We ran SCAN+rVV10 on TiNi4Pt (F-43m) and found that its unit cell volume (Z = 4) is 279.7 Å³ and its volume per atom is 11.65 Å³. When monoclinic In2STe2 (#9) is calculated with PET-OMat-S (machine-learned potential), the unit cell volume (Z = 4) is 710.6 Å³. When monoclinic Cs2Cd2OSe2 (#12) is calculated with r2SCAN+D4, the unit cell volume is 409.2 Å³, the number of atoms in the cell is 14 and the volume per atom is 29.23 Å³. When rhombohedral PtRu (#166) is calculated with rSCAN, the unit cell volume (hexagonal axes) is 86.35 Å³ and the number of atoms in the cell is 6. When InV(BF4)F2 (P1) is calculated with r2SCAN+U+rVV10, the unit cell volume (Z = 1) is 140.3 Å³. We ran r2SCAN+rVV10 on tetragonal Cs5CrP2H2 (#84) and found that its unit cell volume is 712.8 Å³ and its number of formula units Z is 2. When TiMnIr8 (P4/m) is calculated with PET-OMat-S (machine-learned potential), the unit cell volume is 144.1 Å³ and the number of formula units Z is 1. When CdZnIn4O8 (R3m) is calculated with DFT (r2SCAN), the unit cell volume (hexagonal axes) is 557.0 Å³, the number of formula units Z is 3 and the volume per atom is 13.26 Å³.